First-principles data

Calculations on SmFeGe2O7 [P21/c] with DFT-HSE06 (remark: 4f levels left out) yield a computed minimum vertical gap between the valence and conduction bands of 4.04 eV.
Calculations on TiTaGe [I4/mmm] with DFT-r2SCAN yield a ρ of 9.803 g/cm^3, an average nearest-neighbor distance ⟨dNN⟩ of 2.636 Å, a lattice parameter a of 3.794 Å, a c lattice constant of 14.19 Å and an average distance from the Ta site to its 8 nearest neighbors of 2.729 Å.
With r2SCAN+rVV10, we obtain for CsRbNbCl6 [P-31c] a mh (∥ ab) of 9.3 mₑ and a hole effective mass along [001] of 5.4 mₑ.
With DFT-r2SCAN, we obtain for Ru2AlAs [P4/mmm] a n(Ru 4d) per atom summed over filled states of 7.5, an EF-referenced center of mass of the occupied Ru 4d partial DOS of -2.82 eV, a n(Al 3p) per atom summed over filled states of 1.9, an EF-referenced center of mass of the occupied Al 3p partial DOS of -4.63 eV, a n(As 4s) per atom summed over filled states of 1.5 and an EF-referenced center of mass of the occupied As 4s partial DOS of -12.71 eV.
Calculations on HfTi2Zn9 [R-3m] with DFT-r2SCAN yield a DOS(EF) (with SOC) of 0.38 per eV per atom and an atomisation energy per atom including spin-orbit effects of 2.59 eV atom⁻¹.
With DFT-PBEsol, we obtain for La2ZrN3 [P-3m1] a lowest optical phonon frequency at Γ (imaginary shown as negative) of 94.27 1/cm, a phonon resistivity ρph perpendicular to c at T = 300 K of 21.77 μΩ-cm, a c-axis ρe-ph at 300 K of 25.35 μΩ-cm, an electron-phonon coupling strength λ of 0.457 and an electronic mean free path at T = 300 K of 7.457 nm.
With DFT-r2SCAN, we obtain for ThReB4 [Cmmm] an unscreened intraband plasma energy of 3.06 eV, a smallest eigenvalue of the unscreened plasma frequency tensor of 2.54 eV, a lowest plasmon energy ħω_pl of 20.21 eV, a fraction of incident sunlight absorbed by an opaque specimen of 55 %, a daylight transmission at 10 nm thickness of 32 % and a bandwidth of hyperbolic dispersion of 0.00 eV.
With MACE-MPA-0 (machine-learned potential), we obtain for Cu2ZnGeS4 [Ama2] (remark: without LO-TO splitting) a highest phonon wavenumber at q = 0 (without LO–TO splitting) of 351 1/cm.
With DFT-r2SCAN, we obtain for the (010) GaB15As8P8 surface [C2] a surface energy of 1.70 J m-2.
Calculations on RbAgPu2S4 [Cmcm] with r2SCAN+rVV10 yield a me* of 4.80 mₑ.
Calculations on ZrTi2Pd4As4 [Pm] with DFT-r2SCAN yield a plasma energy of 1.11 eV, a r.m.s. Fermi speed of 2.20 ×10⁵ m/s, a resistivity–mean free path product (ρλ) of 94.9 ×10⁻¹⁶ Ω m², a ħω_p,min of 0.91 eV, a maximum plasma frequency of 1.30 eV and a resistivity–mean free path product along the best axis of 74.3 ×10⁻¹⁶ Ω m².
Calculations on Ca2PF [Pmmn] ((001) plane strained biaxially by +2%) with r2SCAN+D3(BJ) yield a strain energy per atom of 5.677 meV/atom and a ⟨σ∥⟩ (tension positive) of 2.100 GPa.
With DFT-r2SCAN, we obtain for the (110) Nb3B2 surface [P4/mbm] (outermost layer half a layer of Nb, subsurface Nb) a surface energy of 3.46 J m-2.
With r2SCAN+U, we obtain for CuIrAsO6 [C2/c] a modulus of the Cu atomic spin moment with SO coupling of 0.73 μ_B and a modulus of the Ir atomic spin moment with SO coupling of 0.60 μ_B.
With OFR2, we obtain for HfMoTi2N4 [Pmm2] a computed band-gap energy of 0.00 eV.
Calculations on BaYB2O6 [R-3] (in the BaScB2O6 lattice) with DFT-PBEsol yield a lowest optical phonon frequency at Γ (imaginary shown as negative) of -66.76 1/cm.